Simulation summary

At the HSE06+BSE level, alpha-quartz GeO2 (P3121) shows a lowest direct exciton binding energy of 0.770 eV, a lowest dipole-allowed exciton energy of 4.854 eV and a refractive index at λ = 589 nm from the Bethe–Salpeter equation of 1.773. Experimentally, GeO2 (P3121) has a refractive index of 1.735 (quartz).